formula	symmetry	theory	remark	ΔHf [eV atom⁻¹]
C16H11BrO	P1, no. 1	SevenNet-l3i5+D3(BJ) (machine-learned potential)	-	-0.09
MnVB6	Cm, no. 8	revTPSS	doubtful: it includes the strain energy of another functional's geometry	-0.40